First-principles data

formula & space group & functional & result \\
\hline
intermetallic ScZr₃Ni₈ & R3m & DFT (r2SCAN) & ε_2^inter(3 eV) 17; ε_2^inter(5 eV) 7.5 \\
SmRe2 & P63/mmc & DFT (r2SCAN) & ε_2^inter(3 eV) 19; ε_2^inter(5 eV) 11 \\
sodium cadmium germanide (NaCdGe) & Imm2 & DFT (r2SCAN) & ε_2^inter(0.5 eV) 8.9; ε_2^inter(0.75 eV) 14; ε_2^inter(1 eV) 15; ε_2^inter(1.25 eV) 14; ε_2^inter(1.5 eV) 13; ε_2^inter(2 eV) 16 \\
uranium rhodium carbide (U₂RhC₂) & I4/mmm & DFT (r2SCAN) & ε_2^inter(3 eV) 18; ε_2^inter(5 eV) 8.4 \\
HfTiCSe & R3m & DFT (r2SCAN) & ε_2^inter(0.5 eV) 28; ε_2^inter(0.75 eV) 39; ε_2^inter(1 eV) 34; ε_2^inter(1.25 eV) 23; ε_2^inter(1.5 eV) 18; ε_2^inter(2 eV) 13 \\
Y3Mg3Ag2 & P-62m & DFT (r2SCAN) & ε_2^inter(0.5 eV) 64; ε_2^inter(0.75 eV) 52; ε_2^inter(1 eV) 33; ε_2^inter(1.25 eV) 22; ε_2^inter(1.5 eV) 16; ε_2^inter(2 eV) 14 \\
intermetallic SrCuSn₄ & P2₁/m & DFT (r2SCAN) & ε_2^inter(3 eV) 11; ε_2^inter(5 eV) 4.8 \\
Ca5YPd6 & Cmmm & DFT (r2SCAN) & ε_2^inter(3 eV) 5.7; ε_2^inter(5 eV) 4.4 \\
Cu₂HgSnTe₂Se₂ & Fmm2 & r2SCAN+rVV10 & ε_2^inter(0.5 eV) 5.7; ε_2^inter(0.75 eV) 6.3; ε_2^inter(1 eV) 7.8; ε_2^inter(1.25 eV) 9.4; ε_2^inter(1.5 eV) 9.8; ε_2^inter(2 eV) 7.0 \\
Sc3PdPt2 & P-3m1 & DFT (r2SCAN) & ε_2^inter(3 eV) 3.3; ε_2^inter(5 eV) 18 \\
MgAgAl2 & Cmcm & DFT (r2SCAN) & ε_2^inter(3 eV) 18; ε_2^inter(5 eV) 2.3 \\
RuPdZnGa & Pmmm & DFT (r2SCAN) & ε_2^inter(3 eV) 13; ε_2^inter(5 eV) 5.7 \\
intermetallic Nb₄VMo₅ & P4/mmm & DFT (r2SCAN) & ε_2^inter(3 eV) 20; ε_2^inter(5 eV) 19 \\
intermetallic RuZn₅ & Immm & DFT (r2SCAN) & ε_2^inter(3 eV) 21; ε_2^inter(5 eV) 14 \\
tantalum nickel germanide (TaNi₁₂Ge₃) & P4/mmm & DFT (r2SCAN) & ε_2^inter(0.5 eV) 27; ε_2^inter(0.75 eV) 49; ε_2^inter(1 eV) 59; ε_2^inter(1.25 eV) 63; ε_2^inter(1.5 eV) 53; ε_2^inter(2 eV) 26 \\
plutonium zirconium boride (PuZrB₄) & P6/mmm & DFT (r2SCAN) & ε_2^inter(0.5 eV) 24; ε_2^inter(0.75 eV) 27; ε_2^inter(1 eV) 30; ε_2^inter(1.25 eV) 27; ε_2^inter(1.5 eV) 29; ε_2^inter(2 eV) 21 \\